Simulation summary

Within r2SCAN+rVV10, La4 Si1 Te3 (space group I4/mmm, #139) is found to have a conventional cell volume of 528.3 Å³, a number of atoms in the cell of 16 and a volume per atom of 33.02 Å³.

Al1 Fe1 H6 Na1 (space group F-43m, #216) was studied in GGA-PBE, where its unit cell volume equals 252.7 Å³, its number of formula units Z equals 4 and its volume per atom equals 7.020 Å³.

Within PET-OMat-S (machine-learned potential), WGa4 (space group Immm) is found to have a volume of the unit cell of 175.3 Å³ and a number of formula units Z of 2.

Ag1 Eu1 F1 Te1 (space group P4/nmm, #129) was studied in SevenNet-0 (machine-learned potential), where its unit cell volume (Z = 2) equals 180.4 Å³.

Ba2 O6 Ru1 Ta1 (space group Fm-3m, #225) was studied in r²SCAN, where its unit cell volume (40 atoms) equals 533.2 Å³.

Al1 B3 N4 (space group P-6m2, #187) was studied in LDA, where its unit cell volume equals 82.94 Å³ and its number of atoms in the cell equals 8.

Ga2 Sc3 Zn9 (space group Immm, #71) was studied in r²SCAN, where its unit-cell volume equals 453.6 Å³, its number of formula units Z equals 2 and its volume per atom equals 16.20 Å³.

Within GGA-PBEsol, Na1 Se2 Ti1 (space group R-3m, #166) is found to have a volume of the conventional unit cell (hexagonal axes, 12 atoms) of 243.2 Å³.